Simulation summary

r2SCAN+D3(BJ) gives monoclinic ZrTiTe4 (#10) (-2% uniaxial deformation along [001]) a lowest zone-center optical phonon frequency (negative if imaginary) of 78.63 cm⁻¹. r2SCAN+rVV10 predicts that cubic ScAl3(111) deposited on tetragonal PdHg(110) has a W_sep of 2.43 J m-2, a shortest nearest-neighbor distance across the interface of 2.47 angstrom and a contact potential difference of -0.11 eV. r2SCAN+rVV10 predicts that triclinic ZnS2O6·6H2O (#2) has a m_e* at 3° from the (100) plane normal of 0.70 m₀, an effective mass of electrons (14° from the normal to the a–c plane) of 0.74 m₀ and a m_e* at 10° from c of 2.5 m₀. r2SCAN with HSE06 band edges predicts that the Mo self-interstitial (Mo_i) in tetragonal BaMo4O8(PO4)2 (#121) (remark: further charges may be stable) has a no. of unpaired e⁻ (charge -2) of 2.